Calculated properties

Formula  Symmetry  Case  Method  Remark  Result  lab value
LaPtAl  C2/m, #12  cell parameters taken from LaNiAl  r2SCAN+rVV10  -  calculated VBM–CBM gap 0.00 eV  -
C₄H₆O₂S₄  P1̄, #2  -  r2SCAN+rVV10  -  average atomic basin volume of carbon from Bader analysis 8.8 Å³; average atomic basin volume of hydrogen from Bader analysis 6.0 Å³; average atomic basin volume of oxygen from Bader analysis 17.7 Å³; average atomic basin volume of sulfur from Bader analysis 23.5 Å³  -
SrCa2SnO  P4/mmm  -  PBEsol  -  calculated VBM–CBM gap 0.00 eV  -
Lu₂CdSe₄  Fd3̄m, #227  -  r2SCAN+rVV10  -  vibrational contribution to the free energy at 50 K 22 meV/atom; vibrational contribution to the free energy at 100 K 16 meV/atom; vibrational contribution to the free energy at 200 K -9 meV/atom; vibrational contribution to the free energy at 298 K -46 meV/atom; vibrational contribution to the free energy at 600 K -203 meV/atom; vibrational contribution to the free energy at 1000 K -472 meV/atom  -
ZrNi₂Hg₃  P6/mmm, #191  -  r2SCAN  doubtful: two programs disagree under PBEsol  lowest ω_opt(Γ) (< 0 if imaginary) -62.12 cm⁻¹  -
GaAlSbAs  R3m  -  HSE06  -  calculated minimum direct energy gap 0.22 eV; calculated electronic band gap E_g with SOC included 0.00 eV  -
rhombohedral BiFeO3  R3c  +3.6% shear strain between [0001] and [11-20]  vdW-DF-cx  -  net magnetic moment μ 0.00 Bohr magnetons per atom  BiFeO3 (perovskite): saturation moment per atom 0.01 μB (in a saturating field, 5 K, weak ferromagnetism of canted antiferromagnet, epitaxial film, SQUID magnetometry)
Sr₄Zn₃F₁₄  P6̄2m, #189  -  r2SCAN  -  P_s 0.0 μC/cm²  -